Calculated properties

When O(i) in alpha-Ga4GeO8 (at the allowed chemical potentials that minimize its formation energy) is calculated with r2SCAN with HSE06 band edges, the formation energy with Fermi level at valence band top (charge +1) is 1.64 eV, the formation energy with Fermi level at valence band top (charge 0) is 3.12 eV, the formation energy with Fermi level at valence band top (charge -1) is 6.12 eV and the formation energy with Fermi level at valence band top (charge -2) is 8.11 eV.
We ran r2SCAN+rVV10 with HSE06 band edges on Te on Ga's site in GaAlTe3 (Cc) (in the growth that favours it most) and found that its formation energy with Fermi level at valence band top (charge +3) is 0.98 eV, its formation energy with Fermi level at valence band top (charge +1) is 0.95 eV, its formation energy with Fermi level at valence band top (charge 0) is 1.36 eV, its formation energy with Fermi level at valence band top (charge -1) is 1.97 eV, its formation energy with Fermi level at valence band top (charge -2) is 3.22 eV and its formation energy with Fermi level at valence band top (charge -3) is 4.60 eV.
We ran r2SCAN+rVV10 with HSE06 band edges on H vacancy in PrErH2Cl4 (P-6m2) (site 1f at 2/3 1/3 0.5, in equilibrium with the phases into which the crystal would decompose) (remark: further charges may be stable) and found that its formation energy with Fermi level at valence band top (charge +1) is -2.79 eV, its formation energy with Fermi level at valence band top (charge 0) is 0.64 eV and its formation energy with Fermi level at valence band top (charge -1) is 5.45 eV.
We ran r2SCAN+rVV10 with HSE06 band edges on Br(Cl) in monoclinic C10Cl8 (P21/c, No. 14) (defect on 4e at 0.47, 0.5, 0.16, at the chemical potentials of the phases the host would decompose to) and found that its formation energy with Fermi level at valence band top (charge 0) is 1.39 eV.
When Li(i) in monoclinic Ge(SeO3)2 (P21/c, No. 14) (at the allowed chemical potentials that minimize its formation energy) is calculated with r2SCAN with HSE06 band edges (remark: further charges may be stable), the formation energy with Fermi level at valence band top (charge +1) is -1.99 eV.
We ran r2SCAN+rVV10 with HSE06 band edges on H(i) in 1T-ZrS2 (at the allowed chemical potentials that minimize its formation energy) (remark: further charges may be stable) and found that its formation energy with Fermi level at valence band top (charge +1) is -0.08 eV and its formation energy with Fermi level at valence band top (charge -1) is 3.16 eV.
When Mg(Mo) in hexagonal MgMoN2 (P63/mmc, No. 194) (at the allowed chemical potentials that minimize its formation energy) is calculated with r2SCAN with HSE06 band edges, the formation energy with Fermi level at valence band top (charge -1) is 2.70 eV and the formation energy with Fermi level at valence band top (charge -2) is 3.03 eV.
We ran r2SCAN with HSE06 band edges on V(Al) in tetragonal Al2MoO6 (P42/mnm, No. 136) (at the allowed chemical potentials that minimize its formation energy) and found that its formation energy with Fermi level at valence band top (charge +1) is 4.15 eV, its formation energy with Fermi level at valence band top (charge 0) is 5.30 eV, its formation energy with Fermi level at valence band top (charge -1) is 5.77 eV, its formation energy with Fermi level at valence band top (charge -2) is 6.18 eV and its formation energy with Fermi level at valence band top (charge -3) is 6.92 eV.
When Li(Mg) in monoclinic ordered Mg0.5Zn0.5Se (Cm, No. 8) (Wyckoff position 2a at (0, 0, 0), chemical potentials most favourable to the defect) is calculated with r2SCAN+rVV10 with HSE06 band edges (remark: further charges may be stable), the formation energy with Fermi level at valence band top (charge 0) is 0.93 eV and the formation energy with Fermi level at valence band top (charge -1) is 1.59 eV.
When V(O) in trigonal Sr3Al3Ge2SbO14 (P321, No. 150) (2d (1/3, 2/3, z) with z = 0.82, growth limit where the defect's ΔHf is lowest) is calculated with r2SCAN with HSE06 band edges (remark: further charges may be stable), the formation energy with Fermi level at valence band top (charge +2) is -3.54 eV, the formation energy with Fermi level at valence band top (charge +1) is -1.14 eV and the formation energy with Fermi level at valence band top (charge 0) is 0.87 eV.
We ran r2SCAN+rVV10 with HSE06 band edges on V(Cd) in orthorhombic ordered Cd0.2Zn0.8Te0.8S0.2 (Imm2, No. 44) (at the allowed chemical potentials that minimize its formation energy) (remark: further charges may be stable) and found that its formation energy with Fermi level at valence band top (charge +2) is 2.31 eV, its formation energy with Fermi level at valence band top (charge -1) is 1.99 eV and its formation energy with Fermi level at valence band top (charge -2) is 2.70 eV.
When Se(Cl) in triclinic C11H16Cl3N5Pd (P-1, No. 2) (2i site, fractional coordinates 0.05, 0.89, 0.79, in equilibrium with the competing phases the host would decompose into) is calculated with r2SCAN+rVV10 with HSE06 band edges, the formation energy with Fermi level at valence band top (charge +1) is 0.28 eV, the formation energy with Fermi level at valence band top (charge 0) is 0.66 eV and the formation energy with Fermi level at valence band top (charge -1) is 2.87 eV.
We ran r2SCAN with HSE06 band edges on Mg(Lu) in scheelite-type LuVO4 (I41/a, No. 88) (at the allowed chemical potentials that minimize its formation energy) and found that its formation energy with Fermi level at valence band top (charge +1) is 1.43 eV and its formation energy with Fermi level at valence band top (charge -1) is 3.23 eV.
We ran r2SCAN+rVV10 with HSE06 band edges on Mo on W's site in WMoSe4 (P-6m2) (in the growth that favours it most) and found that its formation energy with Fermi level at valence band top (charge 0) is -0.05 eV.
When Al on Ti's site in TiSnO3 (P21/m) (in the growth that favours it most) is calculated with r2SCAN+rVV10 with HSE06 band edges, the formation energy with Fermi level at valence band top (charge +1) is 0.55 eV, the formation energy with Fermi level at valence band top (charge 0) is 1.08 eV and the formation energy with Fermi level at valence band top (charge -1) is 1.68 eV.
When Si on Al's site in InAlO3 (P63/mmc) (in the growth that favours it most) is calculated with r2SCAN with HSE06 band edges, the formation energy with Fermi level at valence band top (charge +1) is -1.96 eV and the formation energy with Fermi level at valence band top (charge 0) is 2.05 eV.